DFT results

We ran r²SCAN+rVV10 on C₁₀H₂₈Cl₂N₂O₂S₂ (P-1, triclinic) and found that its unit cell volume is 408.5 Å³, its number of formula units Z is 1 and its volume per atom is 8.880 Å³.
We ran r²SCAN+rVV10 on cesium iron oxide (Cs₄Fe₄O₉) (P-3, trigonal) and found that its unit cell volume is 348.2 Å³ and its number of atoms in the cell is 17.
We ran r²SCAN on CdZr₄SiC₂ (P-6m2, hexagonal) and found that its volume of the conventional unit cell is 138.4 Å³ and its number of atoms in the cell is 8.
When HfSe2 (P63mc) is calculated with optB88-vdW, the unit-cell volume (Z = 2) is 154.9 Å³.
When YNi₄Zn intermetallic (P-6m2, hexagonal) is calculated with r²SCAN, the unit cell volume is 82.32 Å³ and the number of formula units Z is 1.
We ran r²SCAN on CsCl-type PdLi (Pm-3m, cubic) and found that its unit cell volume (2 atoms) is 26.19 Å³.
When HgZn2SeTe2 (Imm2) is calculated with HSE06, the volume of the unit cell (Z = 2) is 348.3 Å³ and the volume per atom is 29.02 Å³.
When Rb₄HClBr₂ (P2/m, monoclinic) is calculated with PBEsol, the volume of the unit cell is 285.9 Å³, the number of atoms in the cell is 8 and the volume per atom is 35.73 Å³.
When Sn2C9Si (P3m1) is calculated with HISS, the unit cell volume is 115.4 Å³ and the number of atoms in the cell is 12.
When Lu7Pd6 (Pmm2) is calculated with r²SCAN+rVV10, the unit cell volume is 806.9 Å³ and the number of atoms in the cell is 39.
We ran r²SCAN+rVV10 on Ca₃NiSn₃ intermetallic (C2/m, monoclinic) and found that its cell volume V (28 atoms) is 723.0 Å³ and its volume per atom is 25.82 Å³.
When SrPbP (P-6m2) is calculated with AM05, the unit cell volume is 85.79 Å³ and the number of atoms in the cell is 3.
When TiMnRuAl intermetallic (F-43m, cubic) is calculated with r²SCAN, the unit-cell volume (16 atoms) is 223.7 Å³.
When Zr₂Nb₂AlGa intermetallic (Cmcm, orthorhombic) is calculated with r²SCAN, the unit cell volume (24 atoms) is 460.1 Å³.
When Th₂CuAgN₂Se₂ (Pccm, orthorhombic) is calculated with HSE06, the volume of the conventional unit cell is 305.0 Å³, the number of atoms in the cell is 16 and the volume per atom is 19.06 Å³.
When strontium lanthanum bismuth oxide (Sr₂LaBiO₆) (R-3, rhombohedral) is calculated with AM05, the cell volume (hexagonal axes, 30 atoms) is 494.8 Å³.
When Pb₂TeS (P4/mmm, tetragonal) is calculated with PBE, the unit cell volume is 126.2 Å³ and the number of formula units Z is 1.
When TiIrPdAl intermetallic (F-43m, cubic) is calculated with r²SCAN, the cell volume (Z = 4) is 233.6 Å³ and the volume per atom is 14.60 Å³.
We ran mBEEF on lanthanum tantalum germanide (LaTa₂Ge₂) (I4/mmm, tetragonal) and found that its volume of the conventional unit cell is 200.7 Å³ and its number of atoms in the cell is 10.
When PtGaAl intermetallic (P4/nmm, tetragonal) is calculated with r²SCAN, the volume of the unit cell is 103.5 Å³ and the number of atoms in the cell is 6.
We ran rev-vdW-DF2 on InBNP (P3m1) and found that its volume of the unit cell (Z = 1) is 59.48 Å³.
When indium telluride (In₂Te₃) (Imm2, orthorhombic) is calculated with LDA, the volume of the unit cell is 337.1 Å³, the number of atoms in the cell is 10 and the volume per atom is 33.71 Å³.
When SrMgNF (R3m, rhombohedral) is calculated with PET-MAD-S 1.6 (machine-learned potential), the cell volume (hexagonal axes, Z = 3) is 222.4 Å³.
When vanadium nitride (V₃N) (P6₃22, hexagonal) is calculated with optB86b-vdW, the conventional cell volume (Z = 2) is 90.59 Å³ and the volume per atom is 11.32 Å³.
When titanium oxide (TiO₂) (Pnma, orthorhombic) is calculated with Buckingham (force field) (remark: doubtful: it relaxed to a cell whose proportions differ from the given one's by over 8%), the conventional cell volume is 206.5 Å³ and the number of atoms in the cell is 12.
We ran r²SCAN+rVV10 on C₈H₁₃CdCl₂N₅O₄ (P-1, triclinic) and found that its conventional cell volume is 660.0 Å³ and its number of formula units Z is 2.
We ran r²SCAN+rVV10 on copper bismuth oxide (CuBiO₂) (C2/m, monoclinic) and found that its volume of the unit cell (Z = 4) is 269.0 Å³.
When indium aluminum gallium nitride (In₃Al₂GaN₆) (Cm, monoclinic) is calculated with PET-OMAD-S (machine-learned potential), the unit-cell volume (Z = 2) is 314.0 Å³ and the volume per atom is 13.08 Å³.
We ran PET-OMAD-S (machine-learned potential) on beryllium zinc selenide (BeZn₃Se₄) (P-43m, cubic) and found that its unit cell volume (Z = 1) is 167.2 Å³.
When antiperovskite Ca₃GeN is calculated with LDA, the unit cell volume (5 atoms) is 103.3 Å³.
We ran r²SCAN+rVV10 on Cs3Ga2AsSe3 (Pnma) and found that its conventional cell volume (Z = 4) is 1231 Å³.
We ran optB86b-vdW on β-FeSO₄ and found that its unit cell volume is 283.0 Å³ and its number of formula units Z is 4.